Simulation summary

formula, symmetry, functional, remark, result
V₃O₄, "P1̄, #2", r2SCAN+U, -, volume of the conventional unit cell (Z = 1) 73.15 Å³
AgTlTe, "F4̄3m, #216", r2SCAN, -, volume of the conventional unit cell (12 atoms) 350.5 Å³
BAl₇N₈, "Pm, #6", PBEsol, -, volume of the conventional unit cell (Z = 1) 157.9 Å³
CdTbFrSe₃, "Cmcm, #63", r2SCAN+rVV10, -, volume of the conventional unit cell (24 atoms) 764.9 Å³; volume per atom 31.87 Å³
ordered Rb₀.₅Na₀.₅Br, "P4/mmm, #123", PBE+D4, -, volume of the conventional unit cell (4 atoms) 144.0 Å³
SnTi₃O₈, "Immm, #71", BLYP, -, volume of the conventional unit cell 275.6 Å³; number of atoms in the cell 24
Cu₃Au₅, "P4/mmm, #123", MACE-MPA-0 (machine-learned potential), -, volume of the conventional unit cell (8 atoms) 127.0 Å³; volume per atom 15.88 Å³
MoCrNb₄B₄, "P4/m, #83", PBEsol, -, volume of the conventional unit cell (10 atoms) 116.0 Å³
FeCo₂Sb₃O₁₂, "P2₁2₁2, #18", r2SCAN+U, -, volume of the conventional unit cell 389.5 Å³; number of formula units Z 2
Ag2ZnSiS4, Pmn21, PBEsol+D3, -, volume of the conventional unit cell 312.4 Å³; number of atoms in the cell 16
NbHfN₂, "P4/mmm, #123", PBE, -, volume of the conventional unit cell 45.03 Å³; number of atoms in the cell 4; volume per atom 11.26 Å³
SrP₃, "C2/m, #12", r2SCAN, -, volume of the conventional unit cell 718.1 Å³; number of formula units Z 8
ordered ZnSe₀.₅Te₀.₅, "P4̄m2, #115", Stillinger-Weber (force field), -, volume of the conventional unit cell (4 atoms) 102.6 Å³; volume per atom 25.64 Å³
Rh₄FeBa₈, "Pm3̄m, #221", PBE, -, volume of the conventional unit cell (Z = 1) 453.1 Å³
Ta₂LiKS₆, "Cmmm, #65", PBEsol, -, volume of the conventional unit cell 411.6 Å³; number of formula units Z 2
AlGa₇Sb₄As₄, "P4̄2m, #111", r2SCAN+rVV10, -, volume of the conventional unit cell 406.6 Å³; number of formula units Z 1
NbYSi, "I4/mmm, #139", r2SCAN, -, volume of the conventional unit cell 248.4 Å³; number of formula units Z 4
ScFeSi, P4/nmm, PBEsol, -, volume of the conventional unit cell 90.69 Å³; number of atoms in the cell 6; volume per atom 15.11 Å³
K7Fe4Te8, Cc, r2SCAN+rVV10, -, volume of the conventional unit cell (Z = 4) 2547 Å³
NaNbSe2, P63/mmc, PBEsol, -, volume of the conventional unit cell 159.7 Å³; number of atoms in the cell 8
YLa₃As₄, "Cmmm, #65", HSE06, -, volume of the conventional unit cell 452.6 Å³; number of atoms in the cell 16
CuNi₄, "I4/mmm, #139", PBEsol, -, volume of the conventional unit cell (10 atoms) 105.5 Å³
AlMgCsF₆, "Imma, #74", r2SCAN, -, volume of the conventional unit cell (Z = 4) 508.0 Å³
LiTlS2, Pna21, r2SCAN, -, volume of the conventional unit cell 381.6 Å³; number of atoms in the cell 16
Ba3SrS4, P4/mmm, r2SCAN+rVV10, -, volume of the conventional unit cell 251.1 Å³; number of formula units Z 1
BiKP₄O₁₂, "P2₁/c, #14", r2SCAN, -, volume of the conventional unit cell (Z = 4) 985.0 Å³
In2GaAl3Se3S3, P31m, HSE06+D3, -, volume of the conventional unit cell (Z = 1) 301.9 Å³
Ni₆TaTe₂, "Cmmm, #65", r2SCAN, -, volume of the conventional unit cell (36 atoms) 535.3 Å³
Ba2Mn2As2O, P63/mmc, r2SCAN, not the ground state, volume of the conventional unit cell (14 atoms) 342.4 Å³
HgSr₂P₂, "I4/mmm, #139", LAK, -, volume of the conventional unit cell 320.1 Å³; number of atoms in the cell 10; volume per atom 32.01 Å³
FeCoPd2AsP, I212121, PBEsol, -, volume of the conventional unit cell (Z = 4) 309.4 Å³
Nb₂Mg₄O₉, "P3, #143", HSE06, -, volume of the conventional unit cell (Z = 2) 325.7 Å³